Ni6CuGa5 (space group Cmmm) was studied in r2SCAN, where its stiffness coefficient c11 equals 287 GPa, its stiffness coefficient c12 equals 79.3 GPa, its stiffness coefficient c13 equals 176 GPa, its stiffness coefficient c22 equals 279 GPa, its stiffness coefficient c23 equals 172 GPa and its stiffness coefficient c33 equals 178 GPa.
Within r2SCAN, tetragonal Er2Be2GeO7 (space group P-421m, #113) is found to have a stiffness coefficient c11 of 301 GPa, a stiffness coefficient c12 of 134 GPa, a stiffness coefficient c13 of 93.4 GPa, a stiffness coefficient c33 of 305 GPa, a stiffness coefficient c44 of 77.8 GPa and a stiffness coefficient c66 of 108 GPa.
monoclinic LaAg5S4 (space group C2/m, #12) was studied in r2SCAN, where its stiffness coefficient c11 equals 108 GPa, its stiffness coefficient c12 equals 51.5 GPa, its stiffness coefficient c13 equals 54.8 GPa, its stiffness coefficient c22 equals 105 GPa, its stiffness coefficient c23 equals 37.0 GPa and its stiffness coefficient c33 equals 62.0 GPa.
Within r²SCAN+rVV10, orthorhombic BaLaAgSe3 (space group Cmcm, #63) is found to have a stiffness coefficient c44 of 6.3 GPa, a stiffness coefficient c55 of 25.7 GPa and a stiffness coefficient c66 of 35.0 GPa.
Within r²SCAN+rVV10, monoclinic GaAlTe3 (space group Cc, #9) is found to have a stiffness coefficient c44 of 16.7 GPa, a stiffness coefficient c55 of 17.6 GPa, a stiffness coefficient c66 of 22.2 GPa, a stiffness coefficient c15 of 7.2 GPa, a stiffness coefficient c25 of -6.7 GPa and a stiffness coefficient c35 of -1.0 GPa.
dipotassium rhodizonate (KC3O3) was studied in r2SCAN, where its stiffness coefficient c11 equals 55.4 GPa, its stiffness coefficient c12 equals 14.0 GPa, its stiffness coefficient c13 equals 16.7 GPa, its stiffness coefficient c22 equals 20.2 GPa, its stiffness coefficient c23 equals 13.6 GPa and its stiffness coefficient c33 equals 47.7 GPa.
Within r2SCAN, tetragonal Rh5ZnIn4 (space group P4/mmm, #123) is found to have a stiffness coefficient c11 of 249 GPa, a stiffness coefficient c12 of 139 GPa, a stiffness coefficient c13 of 143 GPa, a stiffness coefficient c33 of 244 GPa, a stiffness coefficient c44 of 89.2 GPa and a stiffness coefficient c66 of 92.4 GPa.
Within r²SCAN+U, monoclinic GeV3O9 (space group Cc, #9) is found to have a stiffness coefficient c11 of 87.0 GPa, a stiffness coefficient c12 of 42.3 GPa, a stiffness coefficient c13 of 15.6 GPa, a stiffness coefficient c22 of 114 GPa, a stiffness coefficient c23 of 39.2 GPa and a stiffness coefficient c33 of 82.1 GPa.
monoclinic Rb3LaAc2O6 (space group C2/m, #12) was studied in r2SCAN, where its stiffness coefficient c46 equals 0.6 GPa.
Within r2SCAN, tetragonal Y2CoPt3Si4 (space group P-4m2, #115) is found to have a stiffness coefficient c11 of 243 GPa, a stiffness coefficient c12 of 90.7 GPa, a stiffness coefficient c13 of 132 GPa, a stiffness coefficient c33 of 242 GPa, a stiffness coefficient c44 of 74.7 GPa and a stiffness coefficient c66 of 50.9 GPa.
orthorhombic Rh2SiAs (space group Pmc21, #26) was studied in r2SCAN, where its stiffness coefficient c44 equals 103 GPa, its stiffness coefficient c55 equals 92.5 GPa and its stiffness coefficient c66 equals 99.1 GPa.
tetragonal Mo5Sb4 (space group I4/m, #87) was studied in r2SCAN, where its stiffness coefficient c16 equals 21.8 GPa.
Within r2SCAN, tetragonal Rb2NpF8 (space group I4/mmm, #139) is found to have a stiffness coefficient c11 of 19.4 GPa, a stiffness coefficient c12 of 13.8 GPa, a stiffness coefficient c13 of 16.9 GPa, a stiffness coefficient c33 of 32.0 GPa, a stiffness coefficient c44 of 7.2 GPa and a stiffness coefficient c66 of 5.3 GPa.
monoclinic SrY5S6 (space group C2/m, #12) was studied in r2SCAN, where its stiffness coefficient c46 equals 31.0 GPa.
monoclinic C12H12CuN2O6 (space group Cc, #9) was studied in r²SCAN+rVV10, where its stiffness coefficient c46 equals 13.7 GPa.
Within r2SCAN, strontium bromapatite (Sr5(PO4)3Br) is found to have a stiffness coefficient c11 of 112 GPa, a stiffness coefficient c12 of 33.7 GPa, a stiffness coefficient c13 of 55.2 GPa, a stiffness coefficient c33 of 159 GPa and a stiffness coefficient c44 of 40.4 GPa.